Q: What does r2SCAN meta-GGA give for Ta3W2Mo (Cmmm)?
A: The formation energy from the elements is -0.1 eV atom⁻¹.

Q: What does r2SCAN meta-GGA give for SrAg4Sb2 (R-3m)?
A: The formation energy from the elements is -0.4 eV atom⁻¹.

Q: What does r2SCAN+rVV10 give for C16H14Cl2O2 (P-1)?
A: The formation energy from the elements is -0.1 eV atom⁻¹.

Task: estimate the r2SCANh result for TiVO3 (R-3).
Answer: formation energy from the elements -3.1 eV atom⁻¹

Task: estimate the r2SCAN meta-GGA result for Re2Si (Cmcm).
Answer: formation energy from the elements -0.1 eV atom⁻¹

Task: estimate the WC result for NbMo2Al (Ama2) (remark: doubtful: it includes the strain energy of another functional's geometry).
Answer: formation energy from the elements -0.2 eV atom⁻¹

Task: estimate the r2SCAN meta-GGA result for K3NaPd2F9 (P-3m1).
Answer: formation energy from the elements -2.3 eV atom⁻¹

Q: What does GGA-PBEsol give for MgSnO2 (Pmmn)?
A: The formation energy from the elements is -1.8 eV atom⁻¹.